Q: What does PET-OMAD-S (machine-learned potential) give for monoclinic HfZr₃Se₇S [C2, No. 5]?
A: The cell volume is 592.8 Å³ and the number of formula units Z is 2.